DFT results

Compound	Symmetry	Theory	Remark	Result
AlCr₂LuO₆	#146	r2SCAN	another spin order may be lower	net moment 6.0 μB/formula unit
MnCo4Pt	P2/m	PBEsol	another spin order may be lower	total spin moment per formula unit 9.95 μB